DFT results

[HSE03] orthorhombic IrTa (Cmcm, #63): unit cell volume = 130.8 Å³, number of formula units Z = 4
[DFT (r2SCAN)] orthorhombic lithium antimonide (Immm, #71): cell volume V (8 atoms) = 140.2 Å³, volume per atom = 17.52 Å³
[hybrid DFT (HSE06)] monoclinic LiSeSbS (Pm, #6): unit cell volume (Z = 1) = 94.24 Å³
[MACE-MPA-0 (machine-learned potential)] ThHf3Pd12 (P-3m1): cell volume V = 269.2 Å³, number of atoms in the cell = 16
[hybrid DFT (HSE06)] tetragonal TcRb2CsO4 (I-42m, #121) (remark: doubtful: the cells may be in different spin or electronic states, so their differences needn't come from the stated change): volume of the conventional unit cell = 356.4 Å³, number of atoms in the cell = 16
[DFT (r2SCAN)] monoclinic silver tetraiodomercurate (P21, #4): volume of the unit cell (14 atoms) = 538.9 Å³, volume per atom = 38.49 Å³
[vdW-DF3-opt1] SrMgAgBi (F-43m): unit cell volume (16 atoms) = 423.2 Å³
[r2SCAN+D3(BJ)] triclinic Sb2SeTe2 (P-1, #2): volume of the unit cell (Z = 3) = 463.4 Å³
[r2SCAN+rVV10] Cu2CrNb2S6 (P-3m1): cell volume (11 atoms) = 188.6 Å³, volume per atom = 17.15 Å³
[DFT (r2SCAN)] orthorhombic In4RuCa (Cmcm, #63): volume of the unit cell = 561.6 Å³, number of formula units Z = 4
[PET-OMat-S+D3(BJ) (machine-learned potential)] tetragonal mercury telluride (P42/mnm, #136): cell volume V (Z = 4) = 298.2 Å³, volume per atom = 37.28 Å³
[DFT (r2SCAN)] orthorhombic lanthanum(III) tungstate (Pbcn, #60): unit cell volume (68 atoms) = 1635 Å³
[r2SCAN+U] cubic Ni2SrF6 (Fm-3m, #225): unit cell volume (Z = 4) = 491.8 Å³
[WC] rocksalt titanium carbide (Fm-3m, #225): conventional cell volume (Z = 4) = 79.60 Å³
[PET-OMat-S (machine-learned potential)] orthorhombic ZrMg3 (Cmmm, #65): cell volume = 179.1 Å³, number of formula units Z = 2, volume per atom = 22.39 Å³
[r2SCAN+rVV10] monoclinic rubidium cadmium bromide (C2/c, #15): volume of the conventional unit cell (Z = 12) = 1934 Å³